Task: estimate the r²SCAN result for Pd2RhCoAs2 [P-4m2].
Answer: E above hull 25 meV/atom, cohesive energy 4.38 eV atom⁻¹, D(E_F) 0.16 per eV per atom, bare linear specific-heat coefficient γ_b 2.28 mJ/(mol K²) and crystallographic density D_x 9.92 g cm⁻³

Q: What does r²SCAN give for Pt3Ni3Mn2 [Pmmm]?
A: The E above hull is 20 meV/atom, the cohesive energy is 5.09 eV atom⁻¹, the D(E_F) is 0.52 per eV per atom, the bare linear specific-heat coefficient γ_b is 9.76 mJ/(mol K²), the crystallographic density D_x is 13.7 g cm⁻³ and the heat of formation with spin-orbit effects included is -0.396 eV atom⁻¹.

Q: What does r²SCAN give for AlPdLa [Pnma]?
A: The E above hull is 0.0 meV/atom, the cohesive energy is 4.71 eV atom⁻¹, the D(E_F) is 0.30 per eV per atom, the bare linear specific-heat coefficient γ_b is 2.16 mJ/(mol K²) and the crystallographic density D_x is 6.85 g cm⁻³.

Task: estimate the r²SCAN result for Ga9Pd2Ca3 [Immm].
Answer: E above hull 2 meV/atom, cohesive energy 3.46 eV atom⁻¹, D(E_F) 0.27 per eV per atom, bare linear specific-heat coefficient γ_b 9.0 mJ/(mol K²) and crystallographic density D_x 6.19 g cm⁻³

Task: estimate the r²SCAN result for CaBa2 [Pnma].
Answer: E above hull 29 meV/atom, cohesive energy 2.02 eV atom⁻¹, D(E_F) 0.98 per eV per atom, bare linear specific-heat coefficient γ_b 6.93 mJ/(mol K²) and crystallographic density D_x 3.04 g cm⁻³

Task: estimate the r²SCAN result for Zn3Sc2La [P4/mmm].
Answer: E above hull 29 meV/atom, cohesive energy 3.09 eV atom⁻¹, D(E_F) 0.83 per eV per atom, bare linear specific-heat coefficient γ_b 11.76 mJ/(mol K²) and crystallographic density D_x 5.65 g cm⁻³

Measurements on AlAu2 (γ) find a formation enthalpy of -104.7 kJ/mol.
Q: What does r²SCAN give for AlAu2 [Pnma]?
A: The E above hull is 54 meV/atom, the cohesive energy is 3.75 eV atom⁻¹, the D(E_F) is 0.21 per eV per atom, the bare linear specific-heat coefficient γ_b is 1.47 mJ/(mol K²), the crystallographic density D_x is 14.01 g cm⁻³ and the heat of formation with spin-orbit effects included is -0.284 eV atom⁻¹.

Q: What does r²SCAN give for CoNi2Bi2S2 [C2/m]?
A: The E above hull is 49 meV/atom, the cohesive energy is 3.76 eV atom⁻¹, the D(E_F) is 0.29 per eV per atom, the bare linear specific-heat coefficient γ_b is 4.83 mJ/(mol K²), the crystallographic density D_x is 8.54 g cm⁻³ and the heat of formation with spin-orbit effects included is -0.233 eV atom⁻¹.

Task: estimate the r²SCAN result for GaZn3Ti12 [P4/mmm].
Answer: E above hull 16 meV/atom, cohesive energy 4.14 eV atom⁻¹, D(E_F) 0.87 per eV per atom, bare linear specific-heat coefficient γ_b 32.6 mJ/(mol K²) and crystallographic density D_x 5.40 g cm⁻³

Q: What does r²SCAN give for Al2ZrSi [I4/mmm]?
A: The E above hull is 43 meV/atom, the cohesive energy is 4.86 eV atom⁻¹, the D(E_F) is 0.41 per eV per atom, the bare linear specific-heat coefficient γ_b is 3.84 mJ/(mol K²) and the crystallographic density D_x is 4.32 g cm⁻³.

Q: What does r²SCAN give for La5Sc4Au4 [I4/m]?
A: The E above hull is 94 meV/atom, the cohesive energy is 4.34 eV atom⁻¹, the D(E_F) is 0.86 per eV per atom, the bare linear specific-heat coefficient γ_b is 26.4 mJ/(mol K²), the crystallographic density D_x is 7.80 g cm⁻³ and the heat of formation with spin-orbit effects included is -0.567 eV atom⁻¹.

In experiments on CuSrO2 (Cmcm), the density is 5.32 g/cm³ (single crystal, X-ray density).
Task: estimate the r²SCAN result for infinite-layer CuSrO2.
Answer: E above hull 9 meV/atom, cohesive energy 4.77 eV atom⁻¹, D(E_F) 0.05 per eV per atom, bare linear specific-heat coefficient γ_b 0.48 mJ/(mol K²) and crystallographic density D_x 5.78 g cm⁻³

Q: What does r²SCAN+rVV10 give for In3Te [I4/mmm]?
A: The E above hull is 137 meV/atom, the cohesive energy is 2.69 eV atom⁻¹, the D(E_F) is 0.32 per eV per atom, the bare linear specific-heat coefficient γ_b is 2.96 mJ/(mol K²), the crystallographic density D_x is 6.87 g cm⁻³ and the heat of formation with spin-orbit effects included is -0.078 eV atom⁻¹.

Task: estimate the r²SCAN result for Co3Fe [I4/mmm].
Answer: E above hull 108 meV/atom, cohesive energy 4.71 eV atom⁻¹, D(E_F) 0.61 per eV per atom, bare linear specific-heat coefficient γ_b 5.76 mJ/(mol K²) and crystallographic density D_x 8.74 g cm⁻³

Task: estimate the r²SCAN result for NiZn2Al [P63/mmc].
Answer: E above hull 82 meV/atom, cohesive energy 3.07 eV atom⁻¹, D(E_F) 0.23 per eV per atom, bare linear specific-heat coefficient γ_b 2.16 mJ/(mol K²) and crystallographic density D_x 6.61 g cm⁻³

Q: What does r²SCAN+U give for Ni3Mn2CrP6O24 [P1]?
A: The E above hull is 126 meV/atom, the D(E_F) is 0.12 per eV per atom, the bare linear specific-heat coefficient γ_b is 10.1 mJ/(mol K²) and the crystallographic density D_x is 3.59 g cm⁻³.